Computed values

At the r2SCAN+rVV10 level, InTiO₅P (space group Pna2₁, #33) shows a computed Kane energy of the transition across the least direct gap of 0.01 eV. At the r2SCAN+rVV10 level, GaO (space group Cmc2₁, #36) shows a computed Kane energy of the transition across the least direct gap of 4.57 eV. According to r2SCAN, α-TeO₂ (space group P4₁2₁2, #92) has a computed Kane energy of the transition across the least direct gap of 0.55 eV. At the r2SCAN+rVV10 level, Sr2Ca2SbBr5 (space group Immm) shows a computed Kane energy of the transition across the least direct gap of 1.29 eV. At the r2SCAN level, perovskite HfCaS₃ shows a computed Kane energy of the transition across the least direct gap of 0.54 eV. According to r2SCAN, Al₂CaSe₄ (space group Cccm, #66) has a computed Kane energy of the transition across the least direct gap of 0.18 eV. At the r2SCAN level, LiNa₂Sb (space group P6₃/mmc, #194) shows a computed Kane energy of the transition across the least direct gap of 3.87 eV and a computed height of the onset of absorption above the band gap of 0.11 eV. At the r2SCAN+rVV10 level, Sn₂Rb₂S₅ (space group Cmcm, #63) shows a computed Kane energy of the transition across the least direct gap of 0.00 eV.